When Hf5N6 (R-3m) is calculated with r²SCAN, the E_f is -1.75 eV/atom.
When hexagonal SnCuNd3S7 (P63) is calculated with r²SCAN, the E_f is -1.69 eV/atom.
We ran MACE-MPA-0 (machine-learned potential) on tetragonal NbZrC2 (P4/nmm) (2/2 superlattice) and found that its E_f is -0.72 eV/atom.
We ran LDA on tetragonal AgLaSb2 (P4/nmm) and found that its E_f is -0.78 eV/atom.
We ran r²SCAN on hexagonal Au2OsHo6 (P-62m) and found that its E_f is -0.59 eV/atom.
When HgTaO3 (R-3) is calculated with r²SCAN+U, the E_f is -2.28 eV/atom.
We ran r²SCAN+rVV10 on orthorhombic Zr2N2IBr (Ama2) and found that its E_f is -1.77 eV/atom.
When tetragonal dimagnesium nickel tetrahydride (P-421c) is calculated with r²SCAN, the E_f is -0.27 eV/atom.
When trigonal Cu3FeCsAs2 (P-3m1) is calculated with r²SCAN+rVV10, the E_f is -0.21 eV/atom.
When Pt3Bi4Te2 (P31m) is calculated with rev-vdW-DF2, the E_f is -0.27 eV/atom.
We ran r²SCAN on orthorhombic Au3K2 (Immm) and found that its E_f is -0.37 eV/atom.
We ran r²SCAN on orthorhombic CuPtB (Fdd2) and found that its E_f is -0.07 eV/atom.
We ran r²SCAN on cubic dicalcium nitride hydride (Fd-3m) and found that its E_f is -0.94 eV/atom.
We ran r²SCAN+rVV10 on Gd2SnBr2 (P-3m1) and found that its E_f is -1.50 eV/atom.
When cubic AgLiSb (F-43m) is calculated with r²SCAN, the E_f is -0.24 eV/atom.
We ran r²SCAN on monoclinic Ga4Ca (C2/m) and found that its E_f is -0.42 eV/atom.
We ran r²SCAN on cubic PbPtLu (F-43m) and found that its E_f is -0.93 eV/atom.
When trigonal NbHfCN (P3m1) is calculated with r²SCAN, the E_f is -1.21 eV/atom.
We ran r²SCAN+rVV10 on half-Heusler RuHfSb and found that its E_f is -0.60 eV/atom.
When ThCr2Si2-type SrCo2Si2 (I4/mmm) is calculated with GGA-PBEsol, the E_f is -0.58 eV/atom.
We ran r²SCAN on orthorhombic Ga2PdY (Cmcm) and found that its E_f is -0.86 eV/atom.
We ran r²SCAN on cubic La4Ge3 (I-43d) and found that its E_f is -0.98 eV/atom.
When Pb2YSbO6 (R3) is calculated with r²SCAN, the E_f is -2.06 eV/atom.
We ran r²SCAN on monoclinic U9B2N9 (C2/m) and found that its E_f is -1.42 eV/atom.
When orthorhombic bismuth selenide chloride (Pnma) is calculated with r²SCAN+rVV10, the E_f is -0.77 eV/atom.
We ran r²SCAN+rVV10 on Tl5AuI4 (P4/m) and found that its E_f is -0.50 eV/atom.
When orthorhombic Pb3Cs2S4 (Ibam) is calculated with r²SCAN+rVV10, the E_f is -0.84 eV/atom.
We ran r²SCAN+U on tetragonal MoO5P (P4/n) and found that its E_f is -2.25 eV/atom.
When Rb3Eu2H7 (I4/mmm) is calculated with GGA-PBE, the E_f is -0.29 eV/atom.
When tetragonal SnCu4Pd2 (P4/nmm) is calculated with r²SCAN, the E_f is -0.15 eV/atom.
We ran LDA on HfAu2In (Fm-3m) and found that its E_f is -0.47 eV/atom.
When monoclinic Cs4MoO6 (C2) is calculated with r²SCAN, the E_f is -1.81 eV/atom.